Computed values

Ho₂C₂Se (C2/c, no. 15)
functional: r2SCAN
cell volume per atom: 17.8 Å3/atom

BaSi₇P₁₀ (P1, no. 1), P_Si, Wyckoff position 1a (0.67, 0.38, 0.17)
functional: r2SCAN with HSE06 band edges
remark: further charges may be stable
ZPL energy for hole capture by the -1 charge state: 1.16 eV
relaxation energy E_rel (hole capture, initial charge -1): 0.24 eV
⟨ħω⟩ (h⁺ capture, initial q = -1): 32 meV
lower bound to the Huang-Rhys S factor for hole capture at a centre in charge state -1: 7.4
classical NMP hole-capture barrier (initial charge state -1): 0.89 eV
peak emission energy Eem for hole capture at charge -1 (if radiative): 0.92 eV

carbon (Fd3̄m, no. 227), O_C-Mg_C complex
functional: HSE06
complex binding energy for p-type limit, EF = Ev (positive if bound): 3.87 eV
complex binding energy for EF = Ev + Eg/2 (positive if bound): 5.74 eV
complex binding energy for n-type limit, EF = Ec (positive if bound): 3.40 eV
complex binding energy for neutral pair from neutral constituents (positive if bound): 5.80 eV

CuScHfS₄ (Imma, no. 74)
functional: r2SCAN
E above hull: 0.0 meV per atom
energy of cohesion: 5.38 eV/atom
ρ: 4.92 g/cc
heat of formation with spin-orbit effects included: -1.654 eV/atom